Computed values

Within the study of a defect in HSE06 (with r2SCAN's lattice and size correction), fluorine substituting for oxygen (F_O) in magnesium metasilicate ilmenite is found to have a F's donor level below the conduction-band bottom, by HSE06 of 1.26 eV, a defect's acceptor level by HSE06, above the valence-band top of 6.88 eV and a defect's deepest level by HSE06, from the nearer band edge of 1.26 eV.